Simulation summary

IrPt$_8$ (I4/mmm) by PBEsol => elastic stiffness constant C$_{33}$ 383.4 GPa, elastic stiffness constant C$_{44}$ 96.63 GPa, polycrystalline Poisson's ratio ν (Hill average) 0.375, longitudinal wave speed c$_L$ in a polycrystal 4.332 km/s, aggregate shear-wave velocity V$_S$ 1.938 km/s, Debye temperature derived from elastic moduli 264.3 K
galena (PbS) (Fm-3m) by BEEF-vdW => elastic stiffness constant C$_{33}$ 118 GPa, elastic stiffness constant C$_{44}$ 19.7 GPa, elastic stiffness constant C$_{66}$ 19.7 GPa [expt.: C44 25 GPa (galena, single crystal, 298 K)]
Ag3TlGa2S6 (I-4), on the lattice of Ag3TlGa2Se6 by r2SCAN => elastic stiffness constant C$_{33}$ 46.01 GPa, elastic stiffness constant C$_{44}$ 26.26 GPa, polycrystalline Poisson's ratio ν (Hill average) 0.230, longitudinal wave speed c$_L$ in a polycrystal 3.445 km/s, aggregate shear-wave velocity V$_S$ 2.039 km/s, Debye temperature derived from elastic moduli 226.1 K
NaHg$_2$GaS$_4$ (I-42m), constrained to the AgHg$_2$GaS$_4$ lattice by PBEsol => elastic stiffness constant C$_{33}$ 72.97 GPa, elastic stiffness constant C$_{44}$ 14.74 GPa, polycrystalline Poisson's ratio ν (Hill average) 0.435